Computed values

## VYSb<sub>3</sub> (#57)
r2SCAN results
conventional cell volume: 486.2 Å³
number of atoms in the cell: 20

## MgHgBeTe<sub>3</sub> (#44)
r2SCAN results
conventional cell volume (12 atoms): 363.7 Å³

## In<sub>2</sub>AuNi<sub>3</sub> (#191)
r2SCAN results
conventional cell volume: 99.90 Å³
number of atoms in the cell: 6

## ordered Zn<sub>0.5</sub>Cd<sub>0.5</sub>Se (#156)
PET-OMAD-S (machine-learned potential) results
conventional cell volume (4 atoms): 100.8 Å³

## ZrGeSi (#63)
r2SCAN results
conventional cell volume: 210.2 Å³
number of formula units Z: 4
volume per atom: 17.52 Å³

## Al<sub>3</sub>PtNbTi (#38)
HSEsol results
conventional cell volume (Z = 2): 183.0 Å³

## BiNi<sub>2</sub>LaSi (#107)
r2SCAN results
conventional cell volume (10 atoms): 192.7 Å³

## ordered Sn<sub>0.25</sub>Si<sub>0.25</sub>Ge<sub>0.5</sub>SSe (#12)
LDA results
conventional cell volume: 503.2 Å³
number of atoms in the cell: 24
volume per atom: 20.97 Å³

## VInO<sub>4</sub> (#63)
optB86b-vdW results
conventional cell volume: 327.4 Å³
number of atoms in the cell: 24

## AgMg (#166)
SevenNet-l3i5 (machine-learned potential) results
conventional cell volume (hexagonal axes, Z = 3): 114.0 Å³
volume per atom: 19.00 Å³

## Al<sub>2</sub>CuRh (#123)
PET-OMAD-S (machine-learned potential) results
conventional cell volume (4 atoms): 51.97 Å³

## CoLa<sub>2</sub>Ge<sub>6</sub> (#6)
r2SCAN results
conventional cell volume (Z = 1): 192.1 Å³